With LAK, we obtain for antifluorite Be2Si a formation energy from the elements of 0.30 eV atom⁻¹. With PET-MAD-S 1.6 (machine-learned potential), we obtain for AgAl2CuSe4 (space group I-4) (superlattice with 1/1 periodicity) a volume of 23.1 Å³ per atom.